Calculated properties

Q: What does r2SCAN+rVV10 and r2SCAN give for KNaSe in Pnma?
A: The centre of the most intense infrared absorption band is 180 cm^-1, the intensity of the strongest IR band is 61.0 km/mol, the total intensity of the IR-active modes is 352 km/mol and the highest polar LO phonon frequency is 218 cm^-1.

Q: What does DFT (r2SCAN) give for Sm2GeB2O8 in Pbcn?
A: The centre of the most intense infrared absorption band is 812 cm^-1, the intensity of the strongest IR band is 1854 km/mol, the total intensity of the IR-active modes is 10667 km/mol and the highest polar LO phonon frequency is 1149 cm^-1.